Computed values

Compound, Space group, Functional, Remark, net magnetization [μB per atom]
MgV4O10·4H2O, P-1, r2SCAN+U, -, 0.07
YReNi4, F-43m, r2SCAN, -, 0.67
orthorhombic La2Co2Rh3B4, No. 69, r2SCAN, -, 0.00
trigonal Mg2SiO4, No. 164, r2SCAN, -, 0.00
tetragonal MgZnSn2Sb4, No. 121, r2SCAN+rVV10, -, 0.00
monoclinic ZnV2Cl6, No. 12, r2SCAN+U+rVV10, -, 0.00
monoclinic BaCoTe2O8, No. 12, r2SCAN, -, 0.25
cubic YCu4Co3O12, No. 204, r2SCAN+U, -, 0.00
LiY2AlB8, Amm2, r2SCAN, -, 0.00
orthorhombic TiCo2Pt, No. 65, PBEsol, -, 0.37
YV(BO3)2, R-3, r2SCAN, the magnetic order is undecided, 0.20
cubic ordered Hf0.5Ti0.5W2, No. 216, r2SCAN, -, 0.00
monoclinic La2CoRhO6, No. 12, r2SCAN+U, -, 0.40
monoclinic Ta3NbW, No. 12, r2SCAN, -, 0.00
cubic NaSrGe2O6, No. 225, r2SCAN+rVV10, the magnetic order is undecided, 0.10
orthorhombic Ac3SbO3, No. 62, r2SCAN, -, 0.00